DFT results

Rh3Pt2Cu (C2/m) by r²SCAN => ρ × λ (worst axis) 10.0 ×10⁻¹⁶ Ω m², degree of spin polarization of the current 6 %